First-principles data

With mBEEF, we obtain for TaNb4 [I4/mmm] a calculated energy gap of 0.00 eV.
With DFT-r2SCAN, we obtain for Mg12Zn7Al2 [#65] a heat of formation of -0.06 eV/atom.